Calculated properties

O6 Re2 Sc1 [No. 14], (001) surface plane, top layer O, then O and Re / r²SCAN / mean of the two principal surface stresses (tension positive) 0.6 N/m
SrCl2·2H2O [C2/c], (001) surface, ending in H over O and H / r2SCAN+rVV10 / mean of the two principal surface stresses (tension positive) 0.3 N/m
Ag2 Ni1 O2 [No. 12], (11-2) surface plane, top layer AgO, then Ni / r²SCAN / mean of the two principal surface stresses (tension positive) 2.5 N/m
Ga1 Ge2 Mg6 [No. 71], (011) surface plane, top layer Mg, then Ge, Mg, Mg and Ga / r²SCAN / mean of the two principal surface stresses (tension positive) -0.3 N/m
Ba1 Ge1 Zn1 [No. 194], (0001) surface plane, top layer half a plane of Ba, then ZnGe / r²SCAN / mean of the two principal surface stresses (tension positive) 0.2 N/m
Ag2 F6 Pd1 [No. 136], (101) surface plane, top layer AgF, then F / r²SCAN / mean of the two principal surface stresses (tension positive) 0.0 N/m
Cd2 S1 Se2 Zn1 [No. 36], (310) surface plane, top layer CdSe, then CdZnSeS / r2SCAN+rVV10 / mean of the two principal surface stresses (tension positive) 0.1 N/m
La3 Pd4 [No. 148], (11-20) surface plane, top layer half a plane of Pd, then La, Pd, La, Pd, La, 2 Pd, La and Pd / r²SCAN / mean of the two principal surface stresses (tension positive) 0.6 N/m